Simulation summary

At the r²SCAN level, La4CuSn8 (Pmm2) shows an occupation n_5d per La atom of 2.2, an occupied La 5d band centre relative to EF of -1.87 eV, an occupation n_4f per La atom of 0.1, an occupied La 4f band centre relative to EF of -1.31 eV, an occupation n_3d per Cu atom of 9.7 and an occupied Cu 3d band centre relative to EF of -3.39 eV.

At the r²SCAN level, rhombohedral B4C (R-3m) shows an occupation n_2p per B atom of 2.3, an occupied B 2p band centre relative to the VBM of -4.52 eV, an occupation n_2p per C atom of 2.9 and an occupied C 2p band centre relative to the VBM of -6.34 eV.

According to r2SCAN+rVV10, CsAgSrBr4 (P2_1/m) has an occupation n_5p per Cs atom of 6.0, an occupied Cs 5p band centre relative to the VBM of -7.44 eV, an occupation n_4d per Ag atom of 9.9, an occupied Ag 4d band centre relative to the VBM of -2.28 eV, an occupation n_4p per Br atom of 5.7 and an occupied Br 4p band centre relative to the VBM of -1.95 eV.

At the r²SCAN level, YNiIn4 (Cmcm) shows an occupation n_5p per In atom of 2.1 and an occupied In 5p band centre relative to EF of -3.49 eV.

At the r²SCAN level, MnGeOS (Pbca) shows an occupation n_3d per Mn atom of 5.3, an occupied Mn 3d band centre relative to the VBM of -3.05 eV, an occupation n_4s per Ge atom of 1.4, an occupied Ge 4s band centre relative to the VBM of -6.97 eV, an occupation n_4p per Ge atom of 1.5 and an occupied Ge 4p band centre relative to the VBM of -4.37 eV.

According to r²SCAN, ordered PdIn0.5Ga0.5 (P4/mmm) has an occupation n_4d per Pd atom of 9.3, an occupied Pd 4d band centre relative to EF of -3.52 eV, an occupation n_5s per In atom of 1.0, an occupied In 5s band centre relative to EF of -6.73 eV, an occupation n_5p per In atom of 2.1 and an occupied In 5p band centre relative to EF of -3.95 eV.

At the r²SCAN level, Ca3RhAg (Fmmm) shows an occupation n_4d per Rh atom of 9.0, an occupied Rh 4d band centre relative to EF of -1.84 eV, an occupation n_4d per Ag atom of 9.9 and an occupied Ag 4d band centre relative to EF of -4.84 eV.

At the r2SCAN+rVV10 level, La2YScO (P4/mmm) shows an occupation n_5d per La atom of 2.4, an occupied La 5d band centre relative to EF of -1.06 eV, an occupation n_4f per La atom of 0.1, an occupied La 4f band centre relative to EF of -1.13 eV, an occupation n_4d per Y atom of 1.9 and an occupied Y 4d band centre relative to EF of -0.84 eV.

According to r²SCAN, GdSiO (R-3m) has an occupation n_5d per Gd atom of 1.4, an occupied Gd 5d band centre relative to the VBM of -4.67 eV, an occupation n_4f per Gd atom of 7.1, an occupied Gd 4f band centre relative to the VBM of -5.15 eV, an occupation n_3p per Si atom of 2.9 and an occupied Si 3p band centre relative to the VBM of -3.32 eV.

According to r²SCAN, Cs2Ce(BO3)2 (R-3m) has an occupation n_2p per B atom of 1.0, an occupied B 2p band centre relative to the VBM of -4.04 eV, an occupation n_2p per O atom of 4.9 and an occupied O 2p band centre relative to the VBM of -2.49 eV.

At the r2SCAN+U level, Fe2PaTiO6 (P1) shows an occupation n_3d per Fe atom of 6.2, an occupied Fe 3d band centre relative to the VBM of -4.47 eV, an occupation n_6d per Pa atom of 1.6, an occupied Pa 6d band centre relative to the VBM of -5.98 eV, an occupation n_5f per Pa atom of 1.5 and an occupied Pa 5f band centre relative to the VBM of -4.19 eV.

At the r²SCAN level, ordered Sr0.5Ca0.5Zn (P4/mmm) shows an occupation n_3d per Zn atom of 10 and an occupied Zn 3d band centre relative to EF of -7.18 eV.

At the r²SCAN level, La2Rh2AsPO2 (P4mm) shows an occupation n_4s per As atom of 1.6, an occupied As 4s band centre relative to EF of -12.16 eV, an occupation n_4p per As atom of 3.5, an occupied As 4p band centre relative to EF of -4.23 eV, an occupation n_3p per P atom of 3.5 and an occupied P 3p band centre relative to EF of -4.62 eV.

At the r2SCAN+rVV10 level, Rb4Th2(P2Se6)3 (P-1) shows an occupation n_4p per Rb atom of 6.0, an occupied Rb 4p band centre relative to the VBM of -10.28 eV, an occupation n_6d per Th atom of 2.3, an occupation n_5f per Th atom of 0.6, an occupied Th 5f band centre relative to the VBM of -1.39 eV and an occupation n_3p per P atom of 3.0.

At the r²SCAN level, Au5Ga2Al2 (P-1) shows an occupation n_5d per Au atom of 9.6, an occupied Au 5d band centre relative to EF of -5.23 eV, an occupation n_4s per Ga atom of 1.3, an occupied Ga 4s band centre relative to EF of -6.54 eV, an occupation n_4p per Ga atom of 2.3 and an occupied Ga 4p band centre relative to EF of -4.14 eV.

According to r2SCAN+rVV10, Sr2ZnBiAs (P2_1/m) has an occupation n_3d per Zn atom of 10, an occupied Zn 3d band centre relative to the VBM of -7.57 eV, an occupation n_6s per Bi atom of 1.9, an occupied Bi 6s band centre relative to the VBM of -10.86 eV, an occupation n_6p per Bi atom of 4.7 and an occupied Bi 6p band centre relative to the VBM of -2.07 eV.

According to r²SCAN, Sr2Ni3PtSn4 (P-4m2) has an occupation n_3d per Ni atom of 9.0, an occupied Ni 3d band centre relative to EF of -1.63 eV, an occupation n_5d per Pt atom of 9.2, an occupied Pt 5d band centre relative to EF of -3.47 eV, an occupation n_5s per Sn atom of 1.5 and an occupied Sn 5s band centre relative to EF of -7.62 eV.

According to r2SCAN+rVV10, C12H12F12 (P-1) has an occupation n_2p per C atom of 2.5, an occupied C 2p band centre relative to the VBM of -4.11 eV, an occupation n_1s per H atom of 0.7, an occupied H 1s band centre relative to the VBM of -3.40 eV, an occupation n_2p per F atom of 5.3 and an occupied F 2p band centre relative to the VBM of -4.53 eV.

At the r²SCAN level, ScCu2Ge2 (P4/nmm) shows an occupation n_4p per Ge atom of 3.3 and an occupied Ge 4p band centre relative to EF of -3.67 eV.

According to r²SCAN, Sc2Pt4AlSn (Amm2) has an occupation n_5s per Sn atom of 1.4, an occupied Sn 5s band centre relative to EF of -8.32 eV, an occupation n_5p per Sn atom of 2.8 and an occupied Sn 5p band centre relative to EF of -4.09 eV.

At the r2SCAN+rVV10 level, C2H7GdO8S (P-1) shows an occupation n_5d per Gd atom of 1.1, an occupied Gd 5d band centre relative to the VBM of -3.78 eV, an occupation n_4f per Gd atom of 7.0, an occupied Gd 4f band centre relative to the VBM of -2.31 eV, an occupation n_1s per H atom of 0.5 and an occupied H 1s band centre relative to the VBM of -5.12 eV.

At the r2SCAN+U level, NpPuO4 (R-3m) shows an occupation n_6d per Np atom of 1.4, an occupied Np 6d band centre relative to the VBM of -4.33 eV, an occupation n_5f per Np atom of 3.7, an occupied Np 5f band centre relative to the VBM of -1.18 eV, an occupation n_6d per Pu atom of 1.3 and an occupied Pu 6d band centre relative to the VBM of -4.27 eV.

At the r²SCAN level, Zr2Rh5Pt (Pbam) shows an occupation n_4d per Zr atom of 2.9, an occupied Zr 4d band centre relative to EF of -2.98 eV, an occupation n_4d per Rh atom of 8.2, an occupied Rh 4d band centre relative to EF of -2.62 eV, an occupation n_5d per Pt atom of 8.8 and an occupied Pt 5d band centre relative to EF of -3.76 eV.

According to r2SCAN+rVV10, BiSbO3 (R-3) has an occupation n_6s per Bi atom of 1.8, an occupied Bi 6s band centre relative to the VBM of -9.13 eV, an occupation n_6p per Bi atom of 1.4, an occupied Bi 6p band centre relative to the VBM of -4.30 eV, an occupation n_5s per Sb atom of 1.6 and an occupied Sb 5s band centre relative to the VBM of -6.47 eV.